Computed values

TiV2CN2 [No. 8] was studied in PBEsol, where its unit cell volume equals 107.6 Å³ and its number of formula units Z equals 2.
Ag [R-3m] was studied in PET-OMAD-S (machine-learned potential), where its unit cell volume (hexagonal axes) equals 149.7 Å³ and its number of atoms in the cell equals 9.
SrMgIn3 [No. 22] was studied in r2SCAN, where its unit cell volume equals 558.7 Å³ and its number of formula units Z equals 4.
Within PBEsol, GePb5C5Sn [Cm] is found to have a unit cell volume (24 atoms) of 474.7 Å³ and a volume per atom of 19.78 Å³.
magnesium orthovanadate [No. 166] was studied in PBEsol, where its unit cell volume (hexagonal axes, 39 atoms) equals 435.2 Å³.
Within PBEsol, Mn3Cr2Fe3Co3Si5 [No. 160] (remark: doubtful) is found to have a unit cell volume (hexagonal axes) of 513.1 Å³, a number of formula units Z of 3 and a volume per atom of 10.69 Å³.
Ba2PbScTi2O9 [P-3m1] was studied in LDA, where its unit cell volume equals 188.1 Å³ and its number of formula units Z equals 1.
WTi2VO8 [No. 35] was studied in PBEsol, where its unit cell volume equals 251.6 Å³ and its number of atoms in the cell equals 24.
HfZrTi2O8 [No. 6] was studied in PBE, where its unit cell volume (12 atoms) equals 133.0 Å³.
Ba24AuZr5O36 [P-1] was studied in r²SCAN0, where its unit cell volume equals 1195 Å³ and its number of formula units Z equals 1.
ZrNI [R-3m] was studied in r²SCAN+D4, where its unit cell volume (hexagonal axes, 18 atoms) equals 383.6 Å³ and its volume per atom equals 21.31 Å³.
CsIn3Pb [No. 63] was studied in r2SCAN, where its unit cell volume (Z = 4) equals 683.6 Å³.
Within PBEsol, wurtzite Si0.5Ge0.5 is found to have a unit cell volume of 85.83 Å³ and a number of atoms in the cell of 4.
Within PBEsol, Mg2WN3 [No. 15] is found to have a unit cell volume of 282.3 Å³, a number of atoms in the cell of 24 and a volume per atom of 11.76 Å³.
Within HSE12s, α-VIr [Cmmm] is found to have a unit cell volume of 106.7 Å³ and a number of formula units Z of 4.
Within PBEsol, LiTlS [No. 156] is found to have a unit cell volume (Z = 1) of 68.55 Å³.